DFT results

Ca4Au5Si3 (calcium gold silicide) (space group Cm)
functional: DFT (r2SCAN)
distance between the nearest gold and silicon atoms: 2.50 Å
minimum Si–Si interatomic distance: 2.53 Å
distance between the nearest calcium and gold atoms: 2.97 Å
distance between the nearest calcium and silicon atoms: 3.06 Å

BaHfZn4 (space group P6/mmm)
functional: DFT (r2SCAN)
minimum Zn–Zn interatomic distance: 2.52 Å
distance between the nearest hafnium and zinc atoms: 2.88 Å
distance between the nearest barium and zinc atoms: 3.61 Å

Mn-Pd-Bi compound MnPd12Bi3 (space group P4/mmm)
functional: DFT (r2SCAN)
distance between the nearest manganese and palladium atoms: 2.76 Å
minimum Pd–Pd interatomic distance: 2.76 Å
distance between the nearest palladium and bismuth atoms: 2.82 Å

Li4PuO4 (lithium plutonium oxide) (space group C2/m)
functional: r2SCAN+U
distance between the nearest lithium and oxygen atoms: 1.89 Å
distance between the nearest plutonium and oxygen atoms: 2.15 Å

half-Heusler LiMgP (space group F-43m)
functional: DFT (r2SCAN)
distance between the nearest lithium and phosphorus atoms: 2.59 Å
distance between the nearest magnesium and phosphorus atoms: 2.59 Å

RbFeCl3 (rubidium iron chloride) (space group C2/c)
functional: r2SCAN+U
distance between the nearest iron and chlorine atoms: 2.44 Å
distance between the nearest rubidium and chlorine atoms: 3.53 Å

LaY2AcSe4 (lanthanum yttrium actinium selenide) (space group P2/m)
functional: r2SCAN+rVV10
distance between the nearest yttrium and selenium atoms: 2.86 Å
distance between the nearest lanthanum and selenium atoms: 3.08 Å
distance between the nearest actinium and selenium atoms: 3.10 Å

CaLaTe2 (calcium lanthanum telluride) (space group P4/mmm)
functional: r2SCAN+rVV10
distance between the nearest calcium and tellurium atoms: 3.20 Å
distance between the nearest lanthanum and tellurium atoms: 3.20 Å